Q: What does r²SCAN give for ScAsS (P2_1/m) (temperature: 300)?
A: The share of the heat-carrying phonons' scattering that is by four-phonon collisions at 300 K by the Boltzmann equation in r2SCAN is 12.9 % and the free path beyond which half of the heat is carried at 300 K by the Boltzmann equation in r2SCAN is 14.9 nm.